Computed values

## silica in Ibam, orthorhombic
r2SCAN+D4 results
cell volume V (36 atoms): 454.7 Å³

## tantalum vanadium cobalt germanide (TaV3Co4Ge4) in Pm, monoclinic
DFT-PBEsol results
volume of the unit cell (12 atoms): 153.1 Å³

## ordered Rb0.25Li0.75PaO3 in Im-3, cubic
DFT (r2SCAN) results
volume of the unit cell (40 atoms): 557.6 Å³

## Hf2NiCu3AlGa in P3m1, trigonal
DFT (r2SCAN) results
unit cell volume: 234.6 Å³
number of formula units Z: 2

## Au3I2ClBr6 in C2/m, monoclinic
SOGGA results
volume of the conventional unit cell: 711.1 Å³
number of formula units Z: 2

## δ′-niobium nitride in P63/mmc, hexagonal
HSE12s results
unit cell volume (4 atoms): 41.49 Å³

## Ti2InC in R3m
DFT (r2SCAN) results
conventional cell volume (hexagonal axes, 12 atoms): 180.4 Å³

## GeRe2O6 in Pbcn, orthorhombic
DFT (r2SCAN) results
unit cell volume: 362.2 Å³
number of formula units Z: 4

## 4H-Au in P63/mmc
PET-OMat-S (machine-learned potential) results
volume of the conventional unit cell: 71.84 Å³
number of atoms in the cell: 4

## Sc5PAs4 in Immm
DFT-PBEsol results
unit cell volume: 390.3 Å³
number of atoms in the cell: 20

## CsYO2 in P63/mmc
SevenNet-l3i5 (machine-learned potential) results
cell volume V (Z = 2): 151.7 Å³

## GaAl2As2Sb in Imm2, orthorhombic
DFT-PBEsol results
unit-cell volume (12 atoms): 297.1 Å³